Within EAM (force field), Cu3Au-type TiPt3 is found to have a lowest zone-center optical phonon frequency (negative if imaginary) of 92.20 cm-1. Within PBEsol, La2Rh4PdBi3 (space group P-4m2) is found to have a lowest zone-center optical phonon frequency (negative if imaginary) of 39.74 cm-1. MgAuCuSn (space group F-43m, cubic) (with the lattice vectors of MgNiCuSn) was studied in BEEF-vdW, where its lowest zone-center optical phonon frequency (negative if imaginary) equals 116.9 cm-1. Within PBEsol, Na2YBiTe4 (space group P2/m) (+2% biaxial strain in the (100) plane) is found to have a lowest zone-center optical phonon frequency (negative if imaginary) of 34.87 cm-1, a mean high-frequency relative permittivity of 9.958 and a static refractive index n(0) averaged over directions of 3.156. Zr4NbCN4 (space group R3m, rhombohedral) was studied in MACE-MPA-0 (machine-learned potential), where its lowest zone-center optical phonon frequency (negative if imaginary) equals 77.59 cm-1. Within r2SCAN, CuAg2In (space group I4/mmm, tetragonal) is found to have a lowest zone-center optical phonon frequency (negative if imaginary) of 81.20 cm-1. monoclinic BaCO3 (space group P21/m) was studied in PBEsol, where its lowest zone-center optical phonon frequency (negative if imaginary) equals 62.96 cm-1, its mean high-frequency relative permittivity equals 2.849 and its static refractive index n(0) averaged over directions equals 1.688. In the lab, BaCO3 (Pnma) shows a refractive index of 1.6 (pigment). Within HSE06+D3, Pb2MgI6 (space group P-31m, trigonal) is found to have a lowest zone-center optical phonon frequency (negative if imaginary) of 14.58 cm-1. Hf2Mo2CN2 (space group Imm2, orthorhombic) (with the lattice vectors of Hf2Nb2CN2) was studied in r2SCAN, where its lowest zone-center optical phonon frequency (negative if imaginary) equals 19.70 cm-1. Sr2Ag (space group Pnnm) (at 2 GPa) was studied in PET-OMat-S (machine-learned potential), where its lowest zone-center optical phonon frequency (negative if imaginary) equals 41.33 cm-1. Cu4Zn2Sn2Se7S (space group P1) was studied in r2SCAN, where its lowest zone-center optical phonon frequency (negative if imaginary) equals 43.17 cm-1. Within HSE06, BaPdAg2 (space group R-3m, rhombohedral) is found to have a lowest zone-center optical phonon frequency (negative if imaginary) of 38.40 cm-1.